Calculations on the (001) surface of Hf3O12SnSr4 (space group P-1) (terminated by 2 O, with HfSn beneath, from the bulk band edges) with HSE yield a conduction band minimum below the vacuum level of 0.77 eV.

Calculations on the (010) surface of AgLaS2SeSr (space group Cmcm) (Sr-terminated, with 2 S beneath, from the bulk band edges) with r2SCAN+rVV10 yield a conduction band minimum below the vacuum level of 1.68 eV.

With r2SCAN+U, we obtain for the (110) surface of LuMoO4 (space group C2/c) (LuO-terminated, with O beneath, from the bulk band edges) a conduction band minimum below the vacuum level of 2.73 eV.

Calculations on the (10-12) surface of BiO6SbTi (space group P-31c) (terminated by 2 O, with 2 O and TiSb beneath, from the bulk band edges) with r²SCAN yield a conduction band minimum below the vacuum level of 4.59 eV.

Calculations on the (010) surface of InSSb (space group Cm) (InSSb-terminated, with InSSb beneath, from the bulk band edges) with r2SCAN+rVV10 yield a conduction band minimum below the vacuum level of 4.13 eV.

Calculations on the (101) surface of chalcopyrite AgInSe2 (space group I-42d) (Ag-terminated, with Se and Ag beneath, from the bulk band edges) with r2SCAN+rVV10 yield a conduction band minimum below the vacuum level of 5.16 eV.

Calculations on the (101) surface of Ga2GeMgN4 (space group I-42m) (terminated by a half-occupied layer of Mg, with N beneath, from the bulk band edges) with r²SCAN yield a conduction band minimum below the vacuum level of 2.95 eV.

Calculations on the (131) surface of Sc2Se3 (space group C2/m) (Sc2Se3-terminated, with Sc2Se3 beneath, from the bulk band edges) with HSE yield a conduction band minimum below the vacuum level of 4.25 eV.

Calculations on a 2D sheet of S2Si with HISS yield a conduction band minimum below the vacuum level of 4.66 eV.

With HSE, we obtain for the (001) surface of BiO4Zr (space group P-1) (O-terminated, with BiO beneath, from the bulk band edges) a conduction band minimum below the vacuum level of 4.45 eV.

With r²SCAN, we obtain for the (110) surface of BiCrFO4 (space group C2/m) (F-terminated, with O beneath, from the bulk band edges) a conduction band minimum below the vacuum level of 5.70 eV.

Calculations on the (101) surface of BaSr3Ti4O12 (space group P4/mmm) (ending in O (out of SrO) over TiO (out of TiO2), O (out of SrO), TiO (out of TiO2) and BaO, from the bulk band edges) with HSE yield a conduction band minimum below the vacuum level of 4.02 eV.

With r²SCAN, we obtain for the (110) surface of B2Fe (space group Pnma) (B-terminated, with FeB beneath, from the bulk band edges) a conduction band minimum below the vacuum level of 4.10 eV.

With r2SCAN-L, we obtain for the (110) surface of F6GeTl2 (space group Fm-3m) (12.0 Å film) a conduction band minimum below the vacuum level of 2.76 eV.

Calculations on the (100) surface of AsF2OSbSr2Ti2 (space group I4mm) (8.1 Å film) with HISS+SOC (remark: doubtful: this k-mesh is coarse for a metal) yield a conduction band minimum below the vacuum level of 2.34 eV.

Calculations on the (010) surface of CaO6Ta2 (space group C2/m) (7.6 Å film) with HSE yield a conduction band minimum below the vacuum level of 2.18 eV.